- NiZr2As [P2_1/m]: r²SCAN plasma frequency 2.93 eV, rms electron group velocity at E_F 3.09 ×10⁵ m/s, electrical resistivity times electron MFP 19.6 ×10⁻¹⁶ Ω m², lowest Drude plasma frequency 1.83 eV, maximum plasma frequency 3.98 eV, ρλ product along the best axis 11.6 ×10⁻¹⁶ Ω m²
- Pt3ScY2Si4 [P-4m2]: r²SCAN plasma frequency 3.76 eV, rms electron group velocity at E_F 5.41 ×10⁵ m/s, electrical resistivity times electron MFP 19.7 ×10⁻¹⁶ Ω m², lowest Drude plasma frequency 1.97 eV, maximum plasma frequency 4.39 eV, ρλ product along the best axis 14.8 ×10⁻¹⁶ Ω m²